When Hf2Al [I4/mcm] is calculated with DFT-r2SCAN, the intensity reflection coefficient at 450 nm is 50 %, the intensity reflection coefficient at 550 nm is 49 %, the intensity reflection coefficient at 633 nm is 44 % and the intensity reflection coefficient at 650 nm is 45 %.
When Sc6Cu5Zn [#65] is calculated with DFT-r2SCAN, the intensity reflection coefficient at 450 nm is 34 %, the intensity reflection coefficient at 550 nm is 37 %, the intensity reflection coefficient at 633 nm is 44 % and the intensity reflection coefficient at 650 nm is 45 %.
When TiCu2Zn [#123] is calculated with DFT-r2SCAN, the intensity reflection coefficient at 450 nm is 47 %, the intensity reflection coefficient at 550 nm is 42 %, the intensity reflection coefficient at 633 nm is 48 % and the intensity reflection coefficient at 650 nm is 51 %.
We ran DFT-r2SCAN on Tb2Ru3Si5 [#72] and found that its intensity reflection coefficient at 450 nm is 43 %, its intensity reflection coefficient at 550 nm is 43 %, its intensity reflection coefficient at 633 nm is 44 % and its intensity reflection coefficient at 650 nm is 45 %.
We ran DFT-r2SCAN on trinickel silicide (Ni3Si) [#139] and found that its intensity reflection coefficient at 450 nm is 59 %, its intensity reflection coefficient at 550 nm is 63 %, its intensity reflection coefficient at 633 nm is 64 % and its intensity reflection coefficient at 650 nm is 65 %.
We ran DFT-r2SCAN on La4InGe2 [#122] and found that its intensity reflection coefficient at 450 nm is 45 %, its intensity reflection coefficient at 550 nm is 49 %, its intensity reflection coefficient at 633 nm is 48 % and its intensity reflection coefficient at 650 nm is 48 %.
We ran DFT-r2SCAN on Zr3AgC [#63] and found that its intensity reflection coefficient at 450 nm is 40 %, its intensity reflection coefficient at 550 nm is 46 %, its intensity reflection coefficient at 633 nm is 55 % and its intensity reflection coefficient at 650 nm is 55 %.
We ran DFT-r2SCAN on V2Cr3Ge [#194] and found that its intensity reflection coefficient at 450 nm is 63 %, its intensity reflection coefficient at 550 nm is 60 %, its intensity reflection coefficient at 633 nm is 60 % and its intensity reflection coefficient at 650 nm is 61 %.